Crystal, Space group, Theory, Remark, ΔH_f [eV/atom]
La2MnPoO6, "Fm-3m, cubic", PBE+U, -, -2.28
LaMg2I7, "C2/m, monoclinic", HSE06+D3, -, -1.42
Sc2PtSi, "Amm2, orthorhombic", r²SCAN, -, -1.09
Hf3Pt4Sb4, P-43m, r²SCAN, -, -0.93
LiHgN, "F-43m, cubic", LDA, -, 0.14
Ca2PCl, "R-3m, rhombohedral", r²SCAN+rVV10, -, -1.96
L12 Mg3Sn, -, GGA-PBE, -, -0.14
Hf2TaC2N, P-3m1, r²SCAN, doubtful: it includes the strain energy of another functional's geometry, -1.37